Computed values

Calculations on Sb4PO4I (C2/m) with DFT (r2SCAN) yield a unit cell volume of 377.6 Å³ and a number of atoms in the cell of 20. With DFT-PBE, we obtain for La2V6Co11 (#166) a unit cell volume (hexagonal axes, 57 atoms) of 778.1 Å³ and a volume per atom of 13.65 Å³. Calculations on Ti2V2Mn2FeCo (#99) with DFT-PBEsol yield a unit cell volume of 95.62 Å³ and a number of atoms in the cell of 8. Calculations on MoCuAl (#129) with r2SCAN+SOC yield a unit cell volume (6 atoms) of 84.17 Å³. Calculations on SnSi3 (Fmm2) with DFT-PBE yield a unit cell volume of 403.8 Å³, a number of formula units Z of 4 and a volume per atom of 25.24 Å³. Calculations on MoAsF (#160) with PBE+D3(BJ) yield a cell volume (hexagonal axes, 9 atoms) of 143.6 Å³. Calculations on lanthanum zirconate pyrochlore with BLYP yield a cell volume (88 atoms) of 1321 Å³ and a volume per atom of 15.01 Å³. With DFT (r2SCAN), we obtain for rhodium germanide (#221) a conventional cell volume (2 atoms) of 28.40 Å³. With r2SCAN+D4, we obtain for platinum(IV) oxide (#166) a volume of the unit cell (hexagonal axes, Z = 3) of 108.1 Å³ and a volume per atom of 12.01 Å³. Calculations on Nb3W2 (#139) with PET-OMat-S (machine-learned potential) yield a unit cell volume (Z = 2) of 173.4 Å³. Calculations on Cs2ZnSnS4 (#5) with r2SCAN+rVV10 yield a volume of the unit cell of 505.3 Å³ and a number of atoms in the cell of 16. Calculations on w-BN (P63mc) with GFN1-xTB (tight binding) yield a volume of the conventional unit cell of 23.63 Å³ and a number of formula units Z of 2. Calculations on LuNi2Al3 (#191) with DFT-PBE yield a unit cell volume of 280.8 Å³ and a number of formula units Z of 3. Calculations on Li2Ca2SbAs (Pmm2) with DFT-PBE yield a unit cell volume (6 atoms) of 143.7 Å³. Calculations on ordered WS1.5Te0.5 (#8) with r2SCAN+D3(BJ) yield a cell volume of 239.6 Å³ and a number of atoms in the cell of 12. With DFT (r2SCAN), we obtain for BaCrMoTe4 (#1) a unit cell volume of 2222 Å³ and a number of atoms in the cell of 70. With DFT (r2SCAN), we obtain for AgZn6Al3 (#164) a unit cell volume (10 atoms) of 151.7 Å³. Calculations on Pd3Au (#65) with EAM (force field) yield a unit-cell volume (8 atoms) of 122.2 Å³. With DFT (r2SCAN), we obtain for tetragonal palladium(II) fluoride a unit cell volume (Z = 2) of 84.24 Å³. With MACE-MPA-0 (machine-learned potential), we obtain for ScGaAl2N4 (#8) a volume of the conventional unit cell of 189.5 Å³ and a number of formula units Z of 2. Calculations on Bi4S2TeSeCl4 (#8) with HSE06+D3 yield a cell volume of 732.8 Å³ and a number of formula units Z of 2. Calculations on WPtNi (I4mm) with PET-OMat-S (machine-learned potential) yield a unit cell volume (6 atoms) of 84.41 Å³ and a volume per atom of 14.07 Å³. With DFT-PBEsol, we obtain for TiO2 (P63/mmc) a volume of the conventional unit cell (Z = 4) of 290.4 Å³. With r2SCAN+rVV10, we obtain for Rb2RuCl2F4 (#12) a unit-cell volume of 365.2 Å³ and a number of atoms in the cell of 18. With r2SCAN+SOC, we obtain for Ti4Nb5 (P-3m1) a unit cell volume of 157.4 Å³ and a number of atoms in the cell of 9. With hybrid DFT (HSE06), we obtain for Mg5Ta4O15 (#158) a cell volume V (48 atoms) of 517.0 Å³. Calculations on 1T-TaTe2 (P-3m1) with HSE06+D3(BJ) yield a cell volume V (Z = 1) of 73.17 Å³. With PET-OMat-S (machine-learned potential), we obtain for Ta2WCo (Fm-3m) a unit cell volume (16 atoms) of 253.5 Å³. Calculations on Cu2TeI5Br (#1) with HSE06+D3(BJ) yield a unit cell volume of 286.7 Å³, a number of atoms in the cell of 9 and a volume per atom of 31.85 Å³. With DFT (r2SCAN), we obtain for Zr2Al (#65) a volume of the unit cell (30 atoms) of 616.2 Å³ and a volume per atom of 20.54 Å³. With r2SCAN+rVV10, we obtain for RbLiO (#64) a conventional cell volume of 381.6 Å³, a number of formula units Z of 8 and a volume per atom of 15.90 Å³. With DFT-PBE, we obtain for NiCoSi2 (#123) a unit cell volume of 44.06 Å³ and a number of formula units Z of 1.